At the r2SCAN+rVV10 level, SnSc₂C MAX phase shows an atomic volume of 18.1 A^3/atom. At the DFT-r2SCAN level, AlYbLiF₆ (P3̄1c, trigonal) shows an atomic volume of 11.9 A^3/atom. At the PET-OMat-S (machine-learned potential) level, Ti2GaC MAX phase (P63/mmc) shows an atomic volume of 13.8 A^3/atom. At the r2SCAN+rVV10 level, SrRbAs (Pnma, orthorhombic) shows an atomic volume of 35.1 A^3/atom.